At the DFT (r2SCAN) level, delafossite AgInO2 (remark: doubtful) shows a phonon thermal conductivity κ_ph in the plane normal to c at room temperature of 19.05 W/mK and a κ_L along the c axis at room temperature of 26.57 W/mK.